| formula | space group | functional | result |
|---|---|---|---|
| rock-salt TaC | Fm-3m | HSEsol | cell volume 86.74 Å³; number of atoms in the cell 8 |
| SnPb$_3$Ge$_2$Si$_2$ | C2, #5 | r2SCAN | unit cell volume 475.0 Å³; number of atoms in the cell 16 |
| AsOF3 | Imm2 | r²SCAN+D4 | unit cell volume (10 atoms) 145.6 Å³; volume per atom 14.56 Å³ |
| LiIrIn$_2$ | Fm$\bar{3}$m, #225 | rev-vdW-DF2 | volume of the unit cell 278.7 Å³; number of atoms in the cell 16 |
| Ca$_2$Zn$_2$Ge | C2/m, #12 | r2SCAN | cell volume V 451.4 Å³; number of atoms in the cell 20; volume per atom 22.57 Å³ |
| MgSc$_2$Pd$_3$ | P$\bar{3}$m1, #164 | PBEsol | unit cell volume (Z = 2) 201.8 Å³; volume per atom 16.82 Å³ |
| Ca2OTe | P4/nmm | r2SCAN | unit-cell volume 183.4 Å³; number of atoms in the cell 8; volume per atom 22.92 Å³ |
| ZnAlPTe | R3m, #160 | r2SCAN | unit cell volume (hexagonal axes) 289.3 Å³; number of formula units Z 3 |
| SiO$_2$ | P2$_1$3, #198 | PBE | unit-cell volume (Z = 8) 379.0 Å³ |
| KNaCdO$_2$ | C2/c, #15 | r2SCAN | unit cell volume 343.0 Å³; number of atoms in the cell 20 |
| θ-Al$_2$O$_3$ | C2/m, #12 | PET-OMAD-S (machine-learned potential) | unit cell volume 188.7 Å³; number of formula units Z 4; volume per atom 9.436 Å³ |
| NaClF$_2$ | P3$_1$21, #152 | r2SCAN | unit cell volume (12 atoms) 193.4 Å³ |
| In2Mo3O12 | R3 | PBE | unit cell volume (hexagonal axes) 1079 Å³; number of formula units Z 3 |
| RbLaSe$_2$ | P$\bar{3}$m1, #164 | r2SCAN | unit cell volume (Z = 1) 139.0 Å³ |
| Li4PdCd3 | I4/mmm | r2SCAN | unit cell volume 261.3 Å³; number of atoms in the cell 16 |
| In$_2$SbP | P$\bar{4}$m2, #115 | PBEsol | unit cell volume 119.1 Å³; number of formula units Z 1 |
| double perovskite Ba$_2$NiMoO$_6$ | - | r²SCAN+U | conventional cell volume (40 atoms) 525.2 Å³ |
| NaCl-type CuO | - | PET-MAD-S 1.6 (machine-learned potential) | cell volume 73.09 Å³; number of formula units Z 4 |
| FeSbO$_3$ | P2/c, #13 | r2SCAN | cell volume (10 atoms) 155.4 Å³ |
| Hg3ZnSe4 | I-42m | PET-MAD-S 1.6 (machine-learned potential) | volume of the conventional unit cell 444.6 Å³; number of formula units Z 2; volume per atom 27.79 Å³ |
| K$_5$AlTe$_4$ | Pmmn, #59 | r²SCAN+rVV10 | unit cell volume 881.2 Å³; number of formula units Z 2 |
| FeMo$_2$O$_6$ | P4$_2$/mnm, #136 | r²SCAN+U | conventional cell volume 200.0 Å³; number of formula units Z 2 |
| VZn | P4/mmm, #123 | r2SCAN | unit cell volume (2 atoms) 27.72 Å³; volume per atom 13.86 Å³ |
| Ba$_2$Lu$_2$O$_5$ | Pmma, #51 | HSE06 | volume of the conventional unit cell 311.4 Å³; number of atoms in the cell 18 |
| LuAlH4F2 | I4/mmm | r2SCAN | volume of the conventional unit cell (16 atoms) 220.1 Å³ |
| ZrIr4Ga3 | P4/mmm | r2SCAN | unit cell volume 118.6 Å³; number of formula units Z 1 |
| BaSn | Cmcm, #63 | LDA | unit cell volume 295.3 Å³; number of atoms in the cell 8; volume per atom 36.91 Å³ |
| La$_2$ScRh$_3$Ge$_4$ | P$\bar{4}$m2, #115 | r2SCAN | unit cell volume 197.6 Å³; number of formula units Z 1 |
| NiPd$_2$AlSi$_2$ | Pnma, #62 | r2SCAN | cell volume 336.2 Å³; number of formula units Z 4 |
| IrTiCu$_6$ | P4/mmm, #123 | PET-MAD-S 1.6 (machine-learned potential) | unit cell volume (8 atoms) 100.0 Å³ |
| Mo$_2$WGe$_2$ | P4/mbm, #127 | r²SCAN+SOC | unit cell volume (10 atoms) 151.9 Å³ |
| MgSc$_6$C$_2$O$_6$ | Fm$\bar{3}$m, #225 | r2SCAN | unit cell volume (Z = 4) 705.0 Å³ |